{"formula": "CsAgO", "sg": "I4/mmm", "case": "O vacancy, in the growth that favours it most", "xc": "r²SCAN+rVV10 with HSE06 band edges", "remark": "further charges may be stable", "formation energy with the Fermi level at midgap [eV]": 1.57}
{"formula": "brannerite-type ZnV2O6", "sg": "C2/m", "case": "interstitial O, in the growth that favours it most", "xc": "r²SCAN with HSE06 band edges", "remark": "further charges may be stable", "formation energy with the Fermi level at midgap [eV]": 2.47}